First-principles data

DFT-r2SCAN predicts that AlS (aluminum monosulfide) (R3m) has a hydrostatic piezoelectric charge coefficient of 0.4 pC/N, a minimum principal converse piezoelectric coefficient d with the field along the polar axis of 0.0 pC/N, a largest shear piezoelectric strain constant of 2.3 pC/N and a highest piezoelectric coupling k² for thickness-shear vibration of 0.2 %.